DFT results

1. Pb2SnSeTe2 (Imm2): GGA-PBEsol unit-cell volume (12 atoms) 371.2 Å³
2. cubic Laves phase HfW2: DFT-LDA cell volume V (Z = 8) 420.2 Å³
3. L12 Ag3Au (Pm-3m): SevenNet-l3i5 (machine-learned potential) volume of the unit cell (4 atoms) 72.19 Å³
4. PbAl2TiO6 (I-42m): GGA-PBE unit cell volume (20 atoms) 207.8 Å³
5. Si2O3Br2 (I41): r²SCAN conventional cell volume (28 atoms) 614.3 Å³, volume per atom 21.94 Å³
6. Ba2MgS3 (P-3m1): vdW-DF-C09 cell volume V 160.5 Å³, number of atoms in the cell 6
7. AlGeS3 (P-31m): HSE06+D3(BJ) conventional cell volume 191.8 Å³, number of atoms in the cell 10
8. GaAl6NAs6 (Cm): GFN1-xTB (tight binding) volume of the unit cell (28 atoms) 563.6 Å³
9. AlGa3Te3Se (Cm): MACE-MPA-0+D3(BJ) (machine-learned potential) unit cell volume 447.0 Å³, number of formula units Z 2, volume per atom 27.94 Å³
10. scacchite (MnCl2): PET-OMATPES (a learned potential that was trained on r2SCAN), at its own relaxed structure and not DFT's unit cell volume (hexagonal axes, 9 atoms) 215.7 Å³, volume per atom 23.97 Å³
11. In2Al3As5 (I-4m2): GGA-PBEsol unit cell volume 497.7 Å³, number of formula units Z 2
12. Al5P2As3 (R3m): GGA-PBEsol cell volume V (hexagonal axes) 657.2 Å³, number of atoms in the cell 30